| Crystal | Symmetry | Case | Method | Remark | Result |
|---|---|---|---|---|---|
| ThOSe | P4/nmm | - | r²SCAN+SOC | The undoped crystal's own electrons and holes change the coefficient by 10 μV/K or more up to 10¹⁸ per cm³ at 900 K, and the second set's often at heavier doping and lower temperature too. Those values hang on the gap, and on giving electrons and holes the same relaxation time. r2SCAN usually makes a gap too narrow. HSE06 gives these bands a gap of 1.36 eV | undoped Seebeck coefficient with scattering by density of states (600 K) -94 μV/K; undoped Seebeck coefficient with scattering by density of states (900 K) -188 μV/K |
| Al_Ge or Al_Si at the Si0.75Ge0.25/Si(001) interface | - | impurity sheet density 1.69×10¹⁴ cm⁻² | r2SCAN meta-GGA | the alloy is an ordered stand-in | segregation energy (from the interior of Si) -0.18 eV; segregation energy (from the interior of Si0.75Ge0.25) 0.04 eV; partition energy (inside Si0.75Ge0.25 less inside Si) -0.22 eV |